Q: What does r2SCAN+rVV10 give for Na2HfSnTe4 (space group P2/m)?
A: The absorption of a small sphere in water (400 to 700 nm) is 9.7 μm²/μm³ and the absorption of a small sphere in water (700 to 1350 nm) is 2.1 μm²/μm³.

Q: What does DFT (r2SCAN) give for Y2AlSi2 (space group P4/mbm)?
A: The absorption of a small sphere in water (400 to 700 nm) is 10 μm²/μm³ and the absorption of a small sphere in water (700 to 1350 nm) is 4.6 μm²/μm³.